* monoclinic Bi<sub>2</sub>Fe<sub>3</sub>O<sub>7</sub> (bismuth iron oxide) (P2<sub>1</sub>, No. 4): r²SCAN+rVV10 maximum local magnetic moment 3.54 μ_B, saturation magnetization 0.00 T, energetic preference for ferromagnetism over the lowest-lying alternative ordering -185 meV per magnetic atom
* monoclinic RePO<sub>5</sub> (C2/c, No. 15): r2SCAN EFG V<sub>zz</sub> (Re) 11.2 ×10²¹ V/m², Re-site field-gradient asymmetry parameter 0.55, Re NQCC (absolute value) 524 MHz, highest Re NQR frequency 149 MHz, EFG V<sub>zz</sub> (P) 4.09 ×10²¹ V/m², P-site field-gradient asymmetry parameter 0.15